Computed values

As₃₈Te₆₂ glass (at.%)
functional: r2SCAN+rVV10
remark: a learned potential made the glass; this method failed its lab check; its conductivities tend to be low
Allen-Feldman thermal conductivity at 300 K: 0.138 W/(m K)
thermal diffusivity D at T = 300 K: 0.113 mm²/s

Ta₂O₅–Lu₂O₃–HfO₂ glass (37.3 mol% Ta₂O₅, 21.4 mol% Lu₂O₃, 41.3 mol% HfO₂)
functional: r2SCAN+rVV10
remark: a learned potential made the glass; this method failed its lab check; its conductivities tend to be low
Allen-Feldman thermal conductivity at 300 K: 0.711 W/(m K)
thermal diffusivity D at T = 300 K: 0.300 mm²/s

Sb₅₅Te₃₅Se₁₀ glass (at.%)
functional: r2SCAN+rVV10
remark: a learned potential made the glass; this method failed its lab check; its conductivities tend to be low
Allen-Feldman thermal conductivity at 300 K: 0.163 W/(m K)
thermal diffusivity D at T = 300 K: 0.135 mm²/s

Ta₂O₅–Nb₂O₅–Y₂O₃ glass (60 mol% Ta₂O₅, 30 mol% Nb₂O₅, 10 mol% Y₂O₃)
functional: r2SCAN+rVV10
remark: a learned potential made the glass; this method failed its lab check; its conductivities tend to be low
Allen-Feldman thermal conductivity at 300 K: 0.666 W/(m K)
thermal diffusivity D at T = 300 K: 0.309 mm²/s

amorphous Ta90Ti10 oxide
functional: r2SCAN+rVV10
remark: a learned potential made the glass; this method failed its lab check; its conductivities tend to be low
Allen-Feldman thermal conductivity at 300 K: 0.674 W/(m K)
thermal diffusivity D at T = 300 K: 0.306 mm²/s

Ge₂₀As₂₆Se₅₄ glass (at.%)
functional: r2SCAN+rVV10
remark: a learned potential made the glass; this method failed its lab check; its conductivities tend to be low
Allen-Feldman thermal conductivity at 300 K: 0.146 W/(m K)
thermal diffusivity D at T = 300 K: 0.110 mm²/s

Si₇₇N₁₈B₅ glass (mass density 2.387 g cm⁻³)
functional: r2SCAN+rVV10
remark: a learned potential made the glass; this method failed its lab check; its conductivities tend to be low
Allen-Feldman thermal conductivity at 300 K: 0.775 W/(m K)
thermal diffusivity D at T = 300 K: 0.442 mm²/s

amorphous Nb40Ta30Ti30 oxide
functional: r2SCAN+rVV10
remark: a learned potential made the glass; this method failed its lab check; its conductivities tend to be low
Allen-Feldman thermal conductivity at 300 K: 0.811 W/(m K)
thermal diffusivity D at T = 300 K: 0.354 mm²/s

Ga₂₆Sb₂₀Te₅₄ glass (at.%)
functional: r2SCAN+rVV10
remark: a learned potential made the glass; this method failed its lab check; its conductivities tend to be low
Allen-Feldman thermal conductivity at 300 K: 0.147 W/(m K)
thermal diffusivity D at T = 300 K: 0.122 mm²/s

Te₅₀S₃₀Si₂₀ glass
functional: r2SCAN+rVV10
remark: a learned potential made the glass; this method failed its lab check; its conductivities tend to be low
Allen-Feldman thermal conductivity at 300 K: 0.127 W/(m K)
thermal diffusivity D at T = 300 K: 0.112 mm²/s

amorphous Ge25S48Te27
functional: r2SCAN+rVV10
remark: a learned potential made the glass; this method failed its lab check; its conductivities tend to be low
Allen-Feldman thermal conductivity at 300 K: 0.150 W/(m K)
thermal diffusivity D at T = 300 K: 0.123 mm²/s

Ge₃₅Te₄₆Se₁₉ glass (at.%)
functional: r2SCAN+rVV10
remark: a learned potential made the glass; this method failed its lab check; its conductivities tend to be low
Allen-Feldman thermal conductivity at 300 K: 0.135 W/(m K)
thermal diffusivity D at T = 300 K: 0.110 mm²/s

Sc₂O₃-Al₂O₃-La₂O₃ glass (molar ratio 46:33:21)
functional: r2SCAN+rVV10
remark: a learned potential made the glass; this method failed its lab check; its conductivities tend to be low
Allen-Feldman thermal conductivity at 300 K: 1.02 W/(m K)
thermal diffusivity D at T = 300 K: 0.424 mm²/s

amorphous Si0.67La0.2Zr0.13O1.051N0.566
functional: r2SCAN+rVV10
remark: a learned potential made the glass; this method failed its lab check; its conductivities tend to be low
Allen-Feldman thermal conductivity at 300 K: 0.766 W/(m K)
thermal diffusivity D at T = 300 K: 0.381 mm²/s

amorphous Hf90Al5Si5 oxynitride with 50% N
functional: r2SCAN+rVV10
remark: a learned potential made the glass; this method failed its lab check; its conductivities tend to be low
Allen-Feldman thermal conductivity at 300 K: 0.790 W/(m K)
thermal diffusivity D at T = 300 K: 0.323 mm²/s

Al₀.₅₆Hf₀.₄₄O₁.₅₉N₀.₀₈ glass
functional: r2SCAN+rVV10
remark: a learned potential made the glass; this method failed its lab check; its conductivities tend to be low
Allen-Feldman thermal conductivity at 300 K: 0.882 W/(m K)
thermal diffusivity D at T = 300 K: 0.353 mm²/s

amorphous Si29As27Ge9Se35
functional: r2SCAN+rVV10
remark: a learned potential made the glass; this method failed its lab check; its conductivities tend to be low
Allen-Feldman thermal conductivity at 300 K: 0.184 W/(m K)
thermal diffusivity D at T = 300 K: 0.134 mm²/s

amorphous Al68Hf20Nb12 oxide
functional: r2SCAN+rVV10
remark: a learned potential made the glass; this method failed its lab check; its conductivities tend to be low
Allen-Feldman thermal conductivity at 300 K: 1.11 W/(m K)
thermal diffusivity D at T = 300 K: 0.437 mm²/s

amorphous C85B10Si5 at 3.046 g/cm³
functional: r2SCAN+rVV10
remark: a learned potential made the glass; this method failed its lab check; its conductivities tend to be low
Allen-Feldman thermal conductivity at 300 K: 1.95 W/(m K)
thermal diffusivity D at T = 300 K: 0.901 mm²/s

amorphous Ti47La20Al18Nb15 oxide
functional: r2SCAN+rVV10
remark: a learned potential made the glass; this method failed its lab check; its conductivities tend to be low
Allen-Feldman thermal conductivity at 300 K: 0.903 W/(m K)
thermal diffusivity D at T = 300 K: 0.379 mm²/s

Si₀.₃Zr₀.₂₇Hf₀.₂₄Al₀.₁₉O₁.₁₄N₀.₅₁ glass
functional: r2SCAN+rVV10
remark: a learned potential made the glass; this method failed its lab check; its conductivities tend to be low
Allen-Feldman thermal conductivity at 300 K: 0.823 W/(m K)
thermal diffusivity D at T = 300 K: 0.357 mm²/s

amorphous Sn56Ga23In21 oxide
functional: r2SCAN+rVV10
remark: a learned potential made the glass; this method failed its lab check; its conductivities tend to be low
Allen-Feldman thermal conductivity at 300 K: 0.780 W/(m K)
thermal diffusivity D at T = 300 K: 0.320 mm²/s

Al₀.₅₈Si₀.₄₂O₁.₂₉N₀.₂₈ glass
functional: r2SCAN+rVV10
remark: a learned potential made the glass; this method failed its lab check; its conductivities tend to be low
Allen-Feldman thermal conductivity at 300 K: 1.15 W/(m K)
thermal diffusivity D at T = 300 K: 0.537 mm²/s

Ge₁₀Sb₂₉Se₆₁ glass (at.%)
functional: r2SCAN+rVV10
remark: a learned potential made the glass; this method failed its lab check; its conductivities tend to be low
Allen-Feldman thermal conductivity at 300 K: 0.161 W/(m K)
thermal diffusivity D at T = 300 K: 0.124 mm²/s

amorphous Ge17Se83
functional: r2SCAN+rVV10
remark: a learned potential made the glass; this method failed its lab check; its conductivities tend to be low
Allen-Feldman thermal conductivity at 300 K: 0.125 W/(m K)
thermal diffusivity D at T = 300 K: 0.0991 mm²/s

amorphous C51H49 at 2.168 g/cm³
functional: r2SCAN+rVV10
remark: a learned potential made the glass; the glass is under strong stress; this method failed its lab check; its conductivities tend to be low
Allen-Feldman thermal conductivity at 300 K: 1.26 W/(m K)
thermal diffusivity D at T = 300 K: 0.628 mm²/s

amorphous Hf39Al32Zr29 oxide
functional: r2SCAN+rVV10
remark: a learned potential made the glass; this method failed its lab check; its conductivities tend to be low
Allen-Feldman thermal conductivity at 300 K: 0.925 W/(m K)
thermal diffusivity D at T = 300 K: 0.364 mm²/s

amorphous Al86Hf14 oxide
functional: r2SCAN+rVV10
remark: a learned potential made the glass; this method failed its lab check; its conductivities tend to be low
Allen-Feldman thermal conductivity at 300 K: 1.24 W/(m K)
thermal diffusivity D at T = 300 K: 0.494 mm²/s

amorphous Ge27In15Te58
functional: r2SCAN+rVV10
remark: a learned potential made the glass; this method failed its lab check; its conductivities tend to be low
Allen-Feldman thermal conductivity at 300 K: 0.146 W/(m K)
thermal diffusivity D at T = 300 K: 0.119 mm²/s

Ge₅Sb₈Te₃₇S₅₀ glass (at.%)
functional: r2SCAN+rVV10
remark: a learned potential made the glass; this method failed its lab check; its conductivities tend to be low
Allen-Feldman thermal conductivity at 300 K: 0.147 W/(m K)
thermal diffusivity D at T = 300 K: 0.115 mm²/s

Ge₄₅Te₃₉Se₁₆ glass (at.%)
functional: r2SCAN+rVV10
remark: a learned potential made the glass; this method failed its lab check; its conductivities tend to be low
Allen-Feldman thermal conductivity at 300 K: 0.162 W/(m K)
thermal diffusivity D at T = 300 K: 0.121 mm²/s

SiO₂–BaO glass (89 mol% SiO₂, 11 mol% BaO)
functional: r2SCAN+rVV10
remark: a learned potential made the glass; this method failed its lab check; its conductivities tend to be low
Allen-Feldman thermal conductivity at 300 K: 0.808 W/(m K)
thermal diffusivity D at T = 300 K: 0.483 mm²/s